Na2LiBiSb2 (space group P4/mmm)
functional: r2SCAN
calculated E_g: 0.00 eV

LiAsO3 (lithium metaarsenate) (space group R3c)
functional: r2SCAN
calculated E_g: 2.34 eV

K2Pd3S4 (potassium palladium sulfide) (space group Fddd)
functional: HSE06
calculated E_g: 2.23 eV

Ca(BF4)2 (calcium tetrafluoroborate) (space group I4/m)
functional: HSE06
calculated E_g: 10.41 eV

Zn2STe (space group P-4m2), +1.2% biaxial strain in the (001) plane
functional: HSE06@PBE
calculated E_g: 1.85 eV
lab value: unstrained ZnS0.5Te0.5 (alloy): band gap = 2.36 eV

LaNiSb (lanthanum nickel antimonide) (space group P63/mmc), spin-restricted
functional: r2SCAN
calculated E_g: 0.00 eV

RbNa2AuS2 (rubidium sodium gold sulfide) (space group C2/c)
functional: HSE06
calculated E_g: 3.55 eV

MgTe2O5 (space group P42/nbc)
functional: HSEsol
calculated E_g: 4.65 eV